Calculated properties

With r2SCAN, we obtain for AuN2SbTi4 (P-6m2, no. 187) a real dielectric function ε_1(633 nm) of -0.51 and an ε_2 at 633 nm of 25.
With r2SCAN+rVV10, we obtain for Pnnm PtGe2(010) on Fm-3m MgO(100) (remark: this method failed a lab check: work of separation) a work of separation (WoS) of 0.725 J/m2.
Calculations on B2Hf2Ru5Zn (P4/mbm, no. 127) with r2SCAN yield a 5d-projected electron count per Hf site in the occupied bands of 2.8, a mean energy of the filled hafnium 5d states measured from the Fermi level of -2.78 eV, a 4d-projected electron count per Ru site in the occupied bands of 7.4, a mean energy of the filled ruthenium 4d states measured from the Fermi level of -2.52 eV, a 3d-projected electron count per Zn site in the occupied bands of 9.9 and a mean energy of the filled zinc 3d states measured from the Fermi level of -6.93 eV.
With r2SCAN, we obtain for CHf3Pb (Cmcm, no. 63) an enthalpy of formation of -0.61 eV per atom.
Calculations on cubic Ta(111) deposited on InSe(0001) (P-6m2) with r2SCAN+rVV10 (remark: this method failed a lab check: work of separation) yield a work of separation (WoS) of 2.55 J/m2.
Calculations on LaGaTe2 (R-3m) with r2SCAN+rVV10 yield a K_0 of 32 GPa.
With r2SCAN+U, we obtain for BaCuFeLuO5 (P4mm, no. 99) an energy offset ΔE to the next same-spin valence band of 0.82 eV.
With r2SCAN, we obtain for zircon-type BNbO4 (300 K) a size of cubic forces relative to harmonic forces in per cent for classical thermal motion of 10, a percentage contribution of four-phonon processes to the scattering of heat-carrying phonons of 2 and a wave-like tunneling share of κ_L in percent of 1.
Calculations on Na6O6U (R-3, no. 148) with r2SCAN yield a sodium electric field gradient (V_zz) of -1.56 ×10²¹ V/m², an asymmetry parameter of the electric field gradient at Na of 0.84, a magnitude of the Na quadrupole coupling constant of 3.93 MHz, a highest pure quadrupole resonance frequency of sodium of 2.18 MHz, a uranium electric field gradient (V_zz) of -3.60 ×10²¹ V/m² and an asymmetry parameter of the electric field gradient at U of 0.00.
Calculations on As2BaMg2 (I4/mmm, no. 139) with r2SCAN+rVV10 yield a cell volume per atom of 25.5 Å³/atom.
Calculations on orthorhombic SrTa2O6(100) deposited on cubic MgSe(100) with r2SCAN+rVV10 yield a work of separation (WoS) of 0.79 J/m2, a minimum distance across the interface d_min of 2.04 angstrom and an interfacial dipole shift of -1.17 eV.
With HSE06, we obtain for Ag2AuF8Hg (P-1, no. 2) a maximum absolute site-projected moment within Ag spheres of 0.33 Bohr magnetons.